First-principles data

Formula & Space group & System & Method & Calculated gap bowing [eV] \\
\hline
Cu$_2$ZnGe$_{0.75}$Sn$_{0.25}$S$_4$ & I$\bar{4}$2m, No. 121 & randomly mixed alloy & DFT-HSE06 & 0.11 \\